Simulation summary

Q: What does r2SCAN+U give for F10 Mn1 Sr4 [I4/m, #87]?
A: The electron density-of-states effective mass is 0.35 m_0, the CB effective density of states at 300 K is 5.2e+18 cm^-3, the energy of the next same-spin conduction band above the lowest conduction band is 1.90 eV, the separation between the spin-up and spin-down conduction band minima is 0.42 eV, the m_h* is 16 m_0 and the effective hole mass for density of states calculations is 12 m_0.

Q: What does r2SCAN+rVV10 give for Pr2 S6 Tb1 Tl3 [C2/m, #12]?
A: The electron density-of-states effective mass is 3.3 m_0, the CB effective density of states at 300 K is 1.5e+20 cm^-3, the energy separation between the two lowest conduction bands is 0.15 eV, the m_h* is 0.36 m_0, the effective hole mass for density of states calculations is 0.37 m_0 and the N_V (300 K) is 5.8e+18 cm^-3.

Task: estimate the r2SCAN+rVV10 result for Ba1 In2 Te4 [I422, #97].
Answer: electron density-of-states effective mass 0.25 m_0, CB effective density of states at 300 K 3.2e+18 cm^-3, energy separation between the two lowest conduction bands 1.82 eV, m_h* 0.59 m_0, effective hole mass for density of states calculations 0.97 m_0 and N_V (300 K) 2.4e+19 cm^-3

Task: estimate the r²SCAN result for LaPtCrO6 [P-31c].
Answer: electron density-of-states effective mass 5.8 m_0, CB effective density of states at 300 K 3.5e+20 cm^-3, energy of the next same-spin conduction band above the lowest conduction band 0.00 eV, m_h* 5.1 m_0, effective hole mass for density of states calculations 7.2 m_0 and N_V (300 K) 4.9e+20 cm^-3